First-principles data

With r2SCAN, we obtain for the 99Ru Mössbauer spectrum of Mn₂Ru (Fd-3m, No. 227) an isomer shift (IS) at the Ru site relative to Ru metal of -0.31 mm/s, an eQV_zz(Ru) of -0.11 mm/s, a principal EFG component V_zz at the Ru site of -1.45 ×10²¹ V/m² and an asymmetry parameter η of the Ru EFG tensor of 0.48.

With r²SCAN+SOC, we obtain for TaFeNiAl (F-43m) a spin contribution to the magnetization of 0.44 T.

With r2SCAN, we obtain for C migration by the interstitial mechanism in BAs (F-43m) (zinc-blende, charge -2) a migration energy barrier E_mig (for transport at least along [0 0 1]) of 1.43 eV.

With r2SCAN, we obtain for UZr₄N₅ (I4/m, No. 87) a resistivity × MFP, worst axis of 23.5 ×10⁻¹⁶ Ω m².

With r2SCAN, we obtain for Ag₂ZrGa (Pmm2, No. 25) an atomic volume of 18 Å3/atom.

With r²SCAN+rVV10 with HSE06 band edges, we obtain for pyrochlore Gd₂Ti₂O₇(100) grown on rhombohedral KPrO₂(10-14) (remark: 4f levels left out) a valence band lineup (Gd₂Ti₂O₇ measured from KPrO₂) of -0.470 eV and a conduction band lineup (Gd₂Ti₂O₇ measured from KPrO₂) of -1.00 eV.

Calculations on ZrTiSeTe₃ (Pm, No. 6) with LDA yield a D(E) averaged from about 0.4 eV below to about 0.4 eV above E_F of 0.449 states/eV per atom.

Calculations on YCo₃Ge₂ (P6/mmm, No. 191) with r2SCAN yield an Y 4d partial density of states at the Fermi level per eV per Y atom of 0.24, a Co 3d partial density of states at the Fermi level per eV per Co atom of 0.52, a Ge 4s partial density of states at the Fermi level per eV per Ge atom of 0.025 and a Ge 4p partial density of states at the Fermi level per eV per Ge atom of 0.15.

Calculations on ordered Ba₂Sb₀.₅P₀.₅ (Cmcm, No. 63) with TM (remark: doubtful: it includes the strain energy of another functional's geometry) yield an E_f of -0.8 eV/atom.

Calculations on Sc₅Ni (C2/m, No. 12) with r2SCAN yield a net spin moment of 0.2 μB per atom.

Calculations on a freestanding sheet of diindium trisulfide (Cmc2₁, No. 36) (1 layer) with HSEsol yield an E_vac − E_CBM of 4.6 eV.

With r2SCAN, we obtain for tetragonal potassium antimony hexafluoride (P4₂/mcm, No. 132) a principal EFG component V_zz at the K site of 0.44 ×10²¹ V/m², an asymmetry parameter η of the K EFG tensor of 0.00, an abs(C_Q) for K of 0.640 MHz, a highest zero-field quadrupole resonance frequency of the K nuclei of 0.320 MHz, a principal EFG component V_zz at the Sb site of -1.12 ×10²¹ V/m² and an asymmetry parameter η of the Sb EFG tensor of 0.34.

Calculations on the (010) surface of Eu2Co(SO4)2(TeO3)2 (P-1) (ending in 2 O over O) with r2SCAN yield an electron work function of 5.3 eV.

With r²SCAN+rVV10, we obtain for Al₂GeTe (I-42d, No. 122) an average electron effective mass of 0.38 m_e.

Calculations on Sr2CaCu9 (R-3m) with r2SCAN yield a volume-normalized absorption cross section of a small nanosphere in water (400–700 nm) of 28 μm²/μm³ and a volume-normalized absorption cross section of a small nanosphere in water (700–1350 nm) of 3.9 μm²/μm³.

With r²SCAN+rVV10 with HSE06 band edges, we obtain for WSi₂(110)/1L-InSe (remark: the sheet didn't stay whole; this method failed a lab check: a barrier's change between two contacts, against spectra) a Schottky barrier height for electrons of 0.477 eV and a Schottky barrier height for holes of 1.935 eV.

With r²SCAN+U+rVV10, we obtain for Ba₆Ti₄O₁₃(O₂) (P4/nmm, No. 129) a volumetric mass density of 5.90 g cm⁻³ and a decomposition energy (negative if stable) of 19 meV/atom.

Calculations on a film of rhombohedral NaScO₂(0001) on orthorhombic BaPbO₃(110) with r²SCAN+rVV10 yield an interfacial work of separation of 1.13 J m-2, a shortest nearest-neighbor distance across the interface of 2.20 Å and an interface dipole (ID) of -3.56 eV.

Calculations on Cu₂Al₂TeS₃ (C2, No. 5) with r²SCAN+SOC yield a spin-splitting energy ΔE (VB) of 3 meV, a spin-splitting coefficient α_VB of 0.13 eV Å, a conduction-electron spin splitting of 0.00 meV and a k-linear conduction-band spin-splitting coefficient of 0.06 eV Å.

Calculations on Mg on Ti's site next to Mg on Ti's site in rutile TiO2 (P42/mnm) with HSE06 (remark: sensitive to the host's soft mode; the host may rearrange around Mg_Ti–Mg_Ti(0)) yield a metastable (0/-) charge transition level above the VBM of 0.80 eV and a metastable (0/-) charge transition level below the CBM of 2.58 eV.

With r2SCAN, we obtain for CaYCu4 (F-43m) a Poisson's ratio ν_H in the Hill approximation of 0.325, a longitudinal wave speed c_L in a polycrystal of 4.464 km s⁻¹, a polycrystalline shear wave velocity of 2.275 km s⁻¹ and a Debye temperature (elastic) of 295.2 K.

With r2SCAN, we obtain for the Pb₂HgF₆ (130) surface (Cmce, No. 64) a surface energy per unit area of 0.3 J m-2.

Calculations on a film of orthorhombic Ti₃B₄(001) on orthorhombic Ca₂Ge(100) with r²SCAN+rVV10 (remark: this method failed a lab check: work of separation) yield an interfacial work of separation of 1.57 J m-2.

Calculations on Sb₄Te₄SeS (P2/m, No. 10) with rVV10 yield a lowest zone-center optical phonon frequency (negative if imaginary) of 40.46 1/cm.